First-principles data

1. a-Ti0.65Bi0.2Pb0.15Ox: r²SCAN+rVV10 (remark: a learned potential made the glass) Cahill-Pohl lower limit to the thermal conductivity at 300 K 0.81 W/(m K), κ_min (Cahill-Pohl, high-T limit) 0.88 W/(m K), longitudinal speed of sound 4.35 km/s, transverse sound velocity 2.29 km/s